Compound & Space group & Theory & Remark & Formation energy per atom [eV atom⁻¹] & experiment \\
\hline
NiGe$_{4}$ & P3$_{1}$21 & DFT (r2SCAN) & - & 0.10 & - \\
AlCo$_{3}$Hf$_{2}$ & P6$_{3}$/mmc & DFT (r2SCAN) & - & -0.37 & - \\
TlKCl$_{2}$ & R$\bar{3}$m & SevenNet-0 (machine-learned potential) & - & -1.57 & - \\
Sc$_{2}$SbSe & Pnma & PET-OMat-S (machine-learned potential) & - & -1.29 & - \\
Be$_{2}$ZnBaO$_{4}$ & P$\bar{6}$2c & DFT (r2SCAN) & - & -2.58 & - \\
Hg4STe3 & P-43m & WC & doubtful: it includes the strain energy of another functional's geometry & -0.11 & - \\
Mn$_{3}$As$_{2}$ & Cmc2$_{1}$ & DFT (r2SCAN) & - & -0.40 & - \\
monoclinic barium platinate & C2/m, monoclinic & DFT (r2SCAN) & - & -1.71 & - \\
Ni$_{3}$BaK$_{2}$O$_{6}$ & P$\bar{1}$ & r2SCAN+U & - & -1.48 & - \\
monazite LaPO$_{4}$ & - & vdW-DF3-opt2 & - & -3.21 & formation enthalpy -1912.5 kJ/mol (monoclinic, 298 K) \\
V3AlC2 & P63/mmc & DFT (r2SCAN) & - & -0.61 & - \\
Mo$_{2}$W$_{3}$Nb & Imma & DFT (r2SCAN) & - & -0.06 & - \\
Be$_{4}$Zn$_{3}$MgTe$_{8}$ & P$\bar{4}$ & hybrid DFT (HSE06) & - & -0.59 & - \\
In$_{4}$Au$_{3}$Ba & P4/mmm & DFT (r2SCAN) & - & -0.54 & - \\
Zr$_{3}$Si$_{2}$As$_{4}$ & Pmm2 & DFT (r2SCAN) & - & -0.88 & - \\
Al$_{2}$LaSi$_{2}$ & I4/mmm & DFT (r2SCAN) & - & -0.41 & - \\
Pd$_{3}$NiSe$_{4}$ & P4$_{2}$/m & DFT (r2SCAN) & - & -0.37 & - \\
AuScSi & P2$_{1}$/m & DFT (r2SCAN) & - & -0.79 & - \\
InO$_{3}$H$_{3}$ & R$\bar{3}$ & DFT (r2SCAN) & - & -1.38 & InO3H3 (Im-3): formation enthalpy -895.4 kJ/mol (298 K) \\
BaTe & R$\bar{3}$m & r2SCAN+rVV10 & - & -2.08 & BaTe (Fm-3m): formation enthalpy -64.4 kcal/mol (298 K) \\
AmOI & P4/nmm & r2SCAN+rVV10 & - & -2.59 & - \\
MnW17Se36 & Amm2 & r2SCAN+rVV10 & - & -0.59 & - \\
ZnRu$_{3}$Ti$_{4}$ & Pmmm & DFT (r2SCAN) & - & -0.66 & - \\
CoAgP & F$\bar{4}$3m & RPA@PBEsol & doubtful: it includes the strain energy of another functional's geometry & 0.26 & - \\